First-principles data

| formula | symmetry | observed | method | result |
|---|---|---|---|---|
| Ir2Cu | P-3m1 | - | r²SCAN | energy above the convex hull 63 meV/atom; cohesive energy per atom 5.98 eV per atom; DOS(E_F) 0.69 per eV per atom; Sommerfeld constant without mass enhancement 4.89 mJ/(mol K²); calculated density 18.38 g/cm^3; formation enthalpy with spin-orbit coupling 0.055 eV per atom |
| CuPd4Y5 | P4/mmm | - | r²SCAN | energy above the convex hull 36 meV/atom; cohesive energy per atom 4.84 eV per atom; DOS(E_F) 0.61 per eV per atom; Sommerfeld constant without mass enhancement 14.4 mJ/(mol K²); calculated density 7.28 g/cm^3 |
| alpha-rhombohedral boron (B) | - | B (β-rhombohedral, R-3m): standard entropy = 5.86 J/(mol K) (298 K) | PET-OMAD-S (machine-learned potential) | standard entropy at 298.15 K 5.242 J/(mol K) |
| ZnIr2Fe2Ti2Si | P4mm | - | r²SCAN, harmonic | harmonic vibrational entropy at 298 K from r2SCAN 204.0 J/(mol K); r2SCAN maximum zone-center phonon frequency without the nonanalytic correction 442 cm^-1; frequency of the most unstable phonon mode from r2SCAN (negative, or 0 if all modes are stable) 0 cm^-1; lowest zone-center optical phonon frequency from r2SCAN (imaginary modes shown as negative) 90 cm^-1; avg. phonon freq. (DFT, r2SCAN) 231 cm^-1; zero-point energy (r2SCAN) 42.9 meV/atom |
| Mo2Si3C5 | R3m | - | PBEsol+DMFT | linear specific heat coefficient γ 7.25 mJ/(mol K²) |
| Ga4FeMg | Pmma | - | r²SCAN | energy above the convex hull 56 meV/atom; cohesive energy per atom 3.03 eV per atom; DOS(E_F) 0.24 per eV per atom; Sommerfeld constant without mass enhancement 3.36 mJ/(mol K²); calculated density 6.21 g/cm^3 |
| Zr2AlC MAX phase | P63/mmc | density = 5.3 g/cm³ (theoretical density from lattice parameters) | r²SCAN | energy above the convex hull 47 meV/atom; cohesive energy per atom 6.39 eV per atom; DOS(E_F) 0.29 per eV per atom; Sommerfeld constant without mass enhancement 2.76 mJ/(mol K²); calculated density 5.29 g/cm^3 |
| GaAuPdPt | P4mm | - | PBEsol+DMFT | linear specific heat coefficient γ 2.736 mJ/(mol K²) |